First-principles data

| Compound | Space group | Method | Result |
|---|---|---|---|
| La2MgTiO6 | P21/c | DFT-r2SCAN | square root of the 1D mean-square displacement of La at 0 K 3.4 pm; square root of the 1D mean-square displacement of La at 300 K 7.3 pm |
| cubic CdS | F-43m | DFT-r2SCAN | square root of the 1D mean-square displacement of S at 0 K 5.4 pm; square root of the 1D mean-square displacement of S at 300 K 13.4 pm; square root of the 1D mean-square displacement of Cd at 0 K 4.8 pm; square root of the 1D mean-square displacement of Cd at 300 K 14.8 pm |
| ordered In0.25Al0.75N | Cm | DFT-r2SCAN | square root of the 1D mean-square displacement of N at 0 K 4.9 pm; square root of the 1D mean-square displacement of N at 300 K 6.3 pm; square root of the 1D mean-square displacement of Al at 0 K 4.3 pm; square root of the 1D mean-square displacement of Al at 300 K 5.9 pm; square root of the 1D mean-square displacement of In at 0 K 3.2 pm; square root of the 1D mean-square displacement of In at 300 K 6.2 pm |